When AlGaAs2 (112) (P-4m2) [zincblende (110)] on a Bi2GeO5 (100) (Cmc2_1) substrate is calculated with r2SCAN+rVV10, the work of separation is 1.50 J/m^2, the closest atomic contact across the interface is 1.83 Å and the interface dipole Δ is 0.03 eV.
We ran r2SCAN+rVV10 on NbB2 (11-20) (P6/mmm) on a Nb5Si3 (101) (I4/mcm) substrate and found that its work of separation is 4.20 J/m^2, its closest atomic contact across the interface is 2.01 Å and its ΔΦ (NbB2 relative to Nb5Si3) is 1.23 eV.
We ran r2SCAN+rVV10 on HfN (100) (Fm-3m) on a Xe (100) (Fm-3m) substrate (remark: this method failed a lab check: work of separation) and found that its work of separation is 0.237 J/m^2.
When Al5C3N (0001) (P6_3/mmc) on a Cu2O (111) (Pn-3m) substrate is calculated with r2SCAN+rVV10, the work of separation is 1.53 J/m^2, the closest atomic contact across the interface is 1.86 Å and the interface dipole Δ is -0.66 eV.
We ran r2SCAN+rVV10 on Al2O3 (01-12) (R-3c) on a SrMoO4 (101) (I4_1/a) substrate and found that its work of separation is 1.02 J/m^2, its closest atomic contact across the interface is 1.92 Å and its interface dipole Δ is 2.48 eV.
We ran r2SCAN+rVV10 on F-43m GaAs(110) on P63/mmc K3P(10-10) and found that its work of separation is 0.360 J/m^2, its closest atomic contact across the interface is 3.24 Å and its interface dipole Δ is 1.91 eV.
When Cu (110) (Fm-3m) on a CdSnAs2 (110) (I-42d) substrate is calculated with r2SCAN+rVV10 (remark: this method failed a lab check: work of separation), the work of separation is 2.05 J/m^2.
We ran r2SCAN+rVV10 on Ni2B (101) (I4/mcm) on a DyH2 (111) (Fm-3m) substrate and found that its work of separation is 3.20 J/m^2, its closest atomic contact across the interface is 1.60 Å and its ΔΦ (Ni2B relative to DyH2) is 2.04 eV.
When HfIr3 (111) (Pm-3m) on an Ar (111) (Fm-3m) substrate is calculated with r2SCAN+rVV10 (remark: this method failed a lab check: work of separation), the work of separation is 0.205 J/m^2.
When Pm-3m ZrRu(111) on P63/mmc MoTe2(0001) is calculated with r2SCAN+rVV10 (remark: this method failed a lab check: work of separation), the work of separation is 1.70 J/m^2.
We ran r2SCAN+rVV10 on P4/mmm TiAl(110) on P42/mnm MgSb2O6(101), fit 3 (remark: this method failed a lab check: work of separation) and found that its work of separation is 3.34 J/m^2.
We ran r2SCAN+rVV10 on LaBO3 (011) (Pnma) on a ScAl3N4 (010) (Cm) [wurtzite (11-20)] substrate and found that its work of separation is 1.42 J/m^2, its closest atomic contact across the interface is 1.85 Å and its interface dipole Δ is -1.33 eV.
We ran r2SCAN+rVV10 on AlP (110) (F-43m) on a Bi2Te3 (0001) (R-3m) substrate and found that its work of separation is 0.294 J/m^2, its closest atomic contact across the interface is 2.98 Å and its interface dipole Δ is 0.581 eV.
When Ba3As2O8 (01-15) (R-3m) on a CuInSe2 (103) (I-42d) substrate is calculated with r2SCAN+rVV10, the work of separation is 0.889 J/m^2, the closest atomic contact across the interface is 2.21 Å and the interface dipole Δ is -1.64 eV.
We ran r2SCAN+rVV10 on I-42m Cu2ZnGeS4(001) on R-3m Bi2Te3(0001) and found that its work of separation is 0.425 J/m^2, its closest atomic contact across the interface is 2.59 Å and its interface dipole Δ is 0.369 eV.
When Pt (111) (Fm-3m) on a VH2 (111) (Fm-3m) substrate is calculated with r2SCAN+rVV10, the work of separation is 3.29 J/m^2, the closest atomic contact across the interface is 1.84 Å and the ΔΦ (Pt relative to VH2) is 1.24 eV.
When CdS (111)A (F-43m) on a Ge2Sb2Te5 (0001) (P-3m1) substrate is calculated with r2SCAN+rVV10, the work of separation is 0.37 J/m^2, the closest atomic contact across the interface is 3.14 Å and the interface dipole Δ is 0.50 eV.
When P63mc MgTe(10-10) on P2/c LuTaO4(010) is calculated with r2SCAN+rVV10, the work of separation is 0.52 J/m^2, the closest atomic contact across the interface is 2.04 Å and the interface dipole Δ is 0.83 eV.
We ran r2SCAN+rVV10 on GeS (100) (Pnma) on a NiBr2 (0001) (R-3m) substrate and found that its work of separation is 0.28 J/m^2, its closest atomic contact across the interface is 3.48 Å and its interface dipole Δ is -0.05 eV.
When TiN (001) deposited on lithium niobate-type LiTaO3 (10−10) is calculated with r2SCAN+rVV10 (remark: this method failed a lab check: a work of adhesion's change between two substrates), the work of separation is 1.16 J/m^2, the adhesion energy W_ad (capped at twice the metal's surface energy) is 1.16 J/m^2 and the contact angle is 110 deg.
When R-3m KLaS2(10-14) on C2/m As2Te3(001) is calculated with r2SCAN+rVV10, the work of separation is 0.338 J/m^2, the closest atomic contact across the interface is 2.37 Å and the interface dipole Δ is -0.712 eV.
When CdP2 (100) (Pna2_1) on a Cu2CdSnS4 (103) (I-42m) substrate is calculated with r2SCAN+rVV10, the work of separation is 0.741 J/m^2, the closest atomic contact across the interface is 2.16 Å and the interface dipole Δ is -0.807 eV.
We ran r2SCAN+rVV10 on P-3m1 HfS2(0001) on C2/c ZnSiO3(110) and found that its work of separation is 0.46 J/m^2, its closest atomic contact across the interface is 2.07 Å and its interface dipole Δ is -0.19 eV.
When Pt (100) (Fm-3m) on a TbHg (100) (Pm-3m) substrate is calculated with r2SCAN+rVV10, the work of separation is 5.29 J/m^2, the closest atomic contact across the interface is 2.55 Å and the ΔΦ (Pt relative to TbHg) is 2.43 eV.
When SrMoO4 (101) (I4_1/a) on a ZnO (10-10) (P6_3mc) substrate, fit 2 is calculated with r2SCAN+rVV10, the work of separation is 0.943 J/m^2, the closest atomic contact across the interface is 2.01 Å and the interface dipole Δ is -1.57 eV.
We ran r2SCAN+rVV10 on Cs2Se3 (010) (Cmc2_1) on a Ge (100) (Fd-3m) substrate, fit 2 and found that its work of separation is 0.808 J/m^2, its closest atomic contact across the interface is 2.33 Å and its interface dipole Δ is -1.75 eV.
When DyH2 (111) (Fm-3m) on a RuB2 (100) (Pmmn) substrate is calculated with r2SCAN+rVV10, the work of separation is 2.66 J/m^2, the closest atomic contact across the interface is 1.30 Å and the ΔΦ (DyH2 relative to RuB2) is -1.99 eV.
We ran r2SCAN+rVV10 on Cu (110) (Fm-3m) on an InGaAs2 (100) (P-4m2) [zincblende (110)] substrate (remark: this method failed a lab check: work of separation) and found that its work of separation is 1.73 J/m^2.
When ZrSiO4 (110) (I4_1/amd) on a RbN3 (101) (I4/mcm) substrate is calculated with r2SCAN+rVV10, the work of separation is 0.809 J/m^2, the closest atomic contact across the interface is 2.34 Å and the interface dipole Δ is 1.25 eV.
We ran r2SCAN+rVV10 on Ag (001) deposited on rhombohedral MoB2-type MoB2 (01−12) and found that its work of separation is 2.43 J/m^2, its adhesion energy W_ad (capped at twice the metal's surface energy) is 2.43 J/m^2, its contact angle is 29 deg and its separation between the metal and substrate slabs is 1.91 Å.
We ran r2SCAN+rVV10 on Pb(001) on Nb2O5(110) (B-type pentoxide structure) (remark: this method failed a lab check: a work of adhesion's change between two substrates) and found that its work of separation is 0.50 J/m^2, its adhesion energy W_ad (capped at twice the metal's surface energy) is 0.50 J/m^2 and its contact angle is 85 deg.
We ran r2SCAN+rVV10 on CaHBr (001) (P4/nmm) on a LaRhO3 (001) (Pnma) substrate and found that its work of separation is 0.45 J/m^2, its closest atomic contact across the interface is 2.59 Å and its interface dipole Δ is 0.75 eV.